Simulation summary

Calculations on L12 triiron aluminide (space group Pm-3m) with HSE03 yield a unit cell volume of 51.65 Å³ and a number of atoms in the cell of 4.
Calculations on CeNi4B (space group P6/mmm) with r2SCAN yield a unit cell volume of 148.2 Å³, a number of formula units Z of 2 and a volume per atom of 12.35 Å³.
Calculations on Fe5PtPdNi (space group Immm) with PBEsol yield a unit cell volume of 391.0 Å³ and a number of atoms in the cell of 32.
Calculations on ordered Nb3Al0.5Ga0.5C (space group Amm2) with r2SCAN yield a unit cell volume (20 atoms) of 298.8 Å³.
With PET-OMat-S (machine-learned potential), we obtain for Ba2Sb (space group Fm-3m) a unit cell volume (12 atoms) of 569.2 Å³ and a volume per atom of 47.43 Å³.
With r2SCAN, we obtain for SrPt2GeSi (space group P4/nmm) a unit cell volume (10 atoms) of 189.6 Å³.
Calculations on Na4TiS4 (space group I-42m) with r²SCANh yield a unit cell volume of 491.6 Å³ and a number of formula units Z of 2.
Calculations on Mg2ZrBr6 (space group R3m) with r²SCAN+rVV10 yield a unit cell volume (hexagonal axes, 27 atoms) of 694.4 Å³ and a volume per atom of 25.72 Å³.
With rVV10, we obtain for KCaSb (space group P4/nmm) a unit cell volume of 231.3 Å³ and a number of atoms in the cell of 6.
Calculations on B4 magnesia with rSCAN yield a unit cell volume of 46.69 Å³ and a number of formula units Z of 2.
With r²SCAN+rVV10, we obtain for TiSiTe4 (space group Cmc2_1) a unit cell volume of 664.8 Å³, a number of formula units Z of 4 and a volume per atom of 27.70 Å³.
Calculations on Cr9Ir (space group C2/m) with PET-OMat-S (machine-learned potential) yield a unit cell volume of 238.7 Å³ and a number of formula units Z of 2.
Calculations on LaNb2Ru3 (space group P4/mmm) with HSE06 yield a unit cell volume (6 atoms) of 106.8 Å³.
Calculations on TaCu2Al3 (space group P4/mmm) with PET-OMat-S (machine-learned potential) yield a unit cell volume (Z = 1) of 86.61 Å³.
Calculations on ScIn2AlO6 (space group C2/m) with r2SCAN yield a unit cell volume (Z = 2) of 220.6 Å³.
Calculations on GaAl2Sb3 (space group I-4m2) with SevenNet-l3i5 (machine-learned potential) yield a unit cell volume of 360.8 Å³ and a number of atoms in the cell of 12.
Calculations on FeBr2 (space group P-3m1) with optB86b-vdW yield a unit cell volume of 72.24 Å³ and a number of atoms in the cell of 3.
With r²SCAN+D4, we obtain for germanium monoselenide (GeSe) (space group Ama2) a unit cell volume of 194.3 Å³, a number of formula units Z of 4 and a volume per atom of 24.29 Å³.
Calculations on Mg4Ag3Ge (space group R-3m) with r2SCAN yield a unit cell volume (hexagonal axes) of 435.8 Å³, a number of atoms in the cell of 24 and a volume per atom of 18.16 Å³.
With rigid-ion Morse (force field), we obtain for ordered Ge0.25Si0.75O2 (space group C2) a unit cell volume (24 atoms) of 347.7 Å³ and a volume per atom of 14.49 Å³.
Calculations on NbTaMo4 (space group Cmm2) with r²SCAN+D3(BJ)-ATM+SOC yield a unit cell volume of 194.4 Å³ and a number of formula units Z of 2.
Calculations on Sc4CoZnAlGa (space group R3m) with r2SCAN yield a unit cell volume (hexagonal axes) of 437.1 Å³ and a number of atoms in the cell of 24.
Calculations on HfTaGe (space group I4/mmm) with optB88-vdW yield a unit cell volume of 223.1 Å³ and a number of atoms in the cell of 12.
With PBEsol, we obtain for ZrTi2N3 (space group P-3m1) a unit cell volume (6 atoms) of 60.75 Å³ and a volume per atom of 10.13 Å³.